| compound | space group | case | theory | mean width of the phonons, as a share of their frequency, at 300 K by the Boltzmann equation in a learned potential [%] |
|---|---|---|---|---|
| Ag3GeTe3 | R-3 | temperature: 300 | Boltzmann equation in PET-MAD, on a structure that the potential relaxed and DFT didn't | 13.82 |